DFT results

[SevenNet-0 (machine-learned potential)] Hg3Mn3Se2Te4 [P3m1]: ΔHf = -0.17 eV atom⁻¹
[r2SCAN and r2SCAN+rVV10] MgCdSe2 [Cm] (remark: signs depend on the cell's orientation): electronic term of the EO tensor element r13 = 1.15 pm/V, electronic term of the EO tensor element r51 = 1.15 pm/V, electronic term of the EO tensor element r33 = -0.74 pm/V, electronic term of the EO tensor element r62 = -0.79 pm/V, electronic term of the EO tensor element r21 = -0.81 pm/V, electronic term of the EO tensor element r11 = 0.78 pm/V
[DFT (r2SCAN)] ScRh(BO3)2 [R-3]: density = 4.62 g/cc, ΔE vs. competing phases = 13 meV/atom, cohesion energy = 6.39 eV atom⁻¹
[DFT (r2SCAN)] Ni2CuAl3 [Cmmm]: largest Al–ligand distance in the first coordination shell = 2.915 angstrom
[BEEF-vdW] Ge7SiC4 [P3m1], neutral point defect Si_Ge (site 5 of 7), supercell of 36 atoms: electronic DOS in a window of about ±0.4 eV centered on the Fermi energy = 0.191 states/eV per atom
[DFT-PBEsol] V4NiGaC2 [P-6m2], point defect Si_Ga, 1 out of 4: electronic DOS in a window of about ±0.4 eV centered on the Fermi energy = 0.626 states/eV per atom
[r2SCAN with HSE06 band edges] crystalline Cd3Al–a-Al2O3 interface (remark: a learned potential made the glass; doubtful): φBp = 4.572 eV
[DFT (r2SCAN)] IrSbSe [P2_1/c]: EFG tensor eigenvalue Vzz for Sb = 40.2 ×10²¹ V/m², η of the EFG at Sb = 0.09, magnitude of the Sb quadrupole coupling constant = 528 MHz, highest pure quadrupole resonance frequency of antimony = 158 MHz, EFG tensor eigenvalue Vzz for Se = -8.29 ×10²¹ V/m², η of the EFG at Se = 0.82
[hybrid DFT (HSE06)] LiYbS2 [R-3m]: theoretical VBM–CBM gap = 2.23 eV
[hybrid DFT (HSE06)] SmOF [R-3m], O vacancy (remark: further charges may be stable; 4f levels left out): (-/2-) CTL above the VBM = 5.77 eV, (-/2-) CTL below the CBM = 0.47 eV
[hybrid DFT (HSE06)] La2Pd2Pt2AgGa3 [I2_12_12_1] (remark: doubtful: it includes the strain energy of another functional's geometry): ΔHf = -0.92 eV atom⁻¹
[r2SCAN+U shifted to the HSE06 gap] BaWF7 [P2_1/c]: theoretical onset energy in excess of the band gap Eg = 1.59 eV, E_onset (direct absorption, α = 10/μm) = 6.42 eV, direct absorption coefficient at 589 nm = 0.00 per μm, ideal solar conversion efficiency of a 0.5 micron thick PV cell without phonon-assisted absorption = 1.9 %
[DFT (r2SCAN)] RbGaP [C2/m], (010) surface plane, 7.9-Å-thick slab: specific surface energy = 0.40 J/m²
[DFT (r2SCAN)] CrRuAs2 [Pmn2_1]: ΔHf = -0.35 eV atom⁻¹
[rMS-RPBEl] Au2AgSn4 [R-3m], pressurized to 3 GPa: electronic DOS in a window of about ±0.2 eV centered on the Fermi energy = 0.382 states/eV per atom
[r2SCAN+rVV10] TlNpI6 [C2/m]: energy above the convex hull = 109 meV/atom, cohesion energy = 2.79 eV atom⁻¹, density = 5.61 g/cc
[r2SCAN+rVV10] Ag2GaTeSe4 [P1]: volume-specific absorption cross-section σ_abs/V of a small sphere in H₂O (400–700 nm) = 10 μm²/μm³, volume-specific absorption cross-section σ_abs/V of a small sphere in H₂O (700–1350 nm) = 5.4 μm²/μm³
[DFT (r2SCAN)] Eu5SiO4Cl6 [C2/c]: EFG tensor eigenvalue Vzz for Si = -1.37 ×10²¹ V/m², η of the EFG at Si = 0.11
[r2SCAN+U shifted to the HSE06 gap] VOF2 [P21/c]: index of refraction for 589 nm light polarized perpendicular to the bc-plane = 1.64, refractive index for 589 nm light polarised parallel to the b-axis = 1.65, real part of the refractive index for E ∥ c at 589 nm = 2.15
[DFT (r2SCAN)] CrRh2Pt [P4/mmm]: theoretical VBM–CBM gap = 0.00 eV
[DFT (r2SCAN)] SrIrSn5 [P4/mmm]: reflectivity at 450 nm = 60 %, reflectivity at 550 nm = 58 %, reflectivity at 633 nm = 60 %, reflectivity at 650 nm = 60 %
[DFT (r2SCAN)] α-KNO3 [Pnma]: effective mass of electrons = 2.30 m0
[r2SCAN + SOC] β-SrGe(PO4)2, hole-type charge carriers: thermoelectric power (TEP) at 300 K with doping of 1e+18 per cubic centimetre = 670 uV/K, thermoelectric power (TEP) at 300 K with doping of 1e+19 per cubic centimetre = 473 uV/K, thermoelectric power (TEP) at 300 K with doping of 1e+20 per cubic centimetre = 279 uV/K, thermoelectric power (TEP) at 300 K with doping of 1e+21 per cubic centimetre = 105 uV/K
[r2SCAN+rVV10] CsEuAt3 [Cmcm]: dNN(Eu–At) = 3.29 angstrom, dNN(Cs–At) = 3.91 angstrom